Ta2Ni2Ir in #127, 193Ir Mössbauer spectrum; DFT-r2SCAN; iridium isomer shift referenced to metallic iridium: 0.38 mm/s
boron monoselenide (BSe) in #164, 2D sheet, 3 monolayers; rVV10; cleaving energy: 0.36 J m⁻²
SrOF in C2/m, on the lattice of CaOF; DD-RSH-CAM; calculated lowest direct bandgap: 9.542 eV
β-Ga2O3 (010) contacted by PdZn; DFT-r2SCAN; interface energy: 1.82 J m⁻²
Nb5Co in #65; DFT-r2SCAN; imaginary part of the interband dielectric function at 3 eV: 19; imaginary part of the interband dielectric function at 5 eV: 16
Y3NS3 in #62; DFT-r2SCAN; c-axis hole effective mass: 0.83 m_0; a-axis hole effective mass: 2.2 m_0; effective mass of holes in the b direction: 2.3 m_0
PdAuGa4 in #141; DFT-r2SCAN; n(Pd 4d) per atom summed over filled states: 9.2; barycentre of the filled part of the Pd 4d band referenced to the Fermi energy: -3.98 eV; n(Au 5d) per atom summed over filled states: 9.5; barycentre of the filled part of the Au 5d band referenced to the Fermi energy: -5.69 eV; n(Ga 4s) per atom summed over filled states: 1.2; barycentre of the filled part of the Ga 4s band referenced to the Fermi energy: -6.43 eV
actinium tribromide (AcBr3) in #176, at 300 kelvin; r2SCAN+rVV10; frequency at which the normalised accumulated lattice thermal conductivity reaches 50%: 33 cm⁻¹; frequency at which the normalised accumulated lattice thermal conductivity reaches 90%: 103 cm⁻¹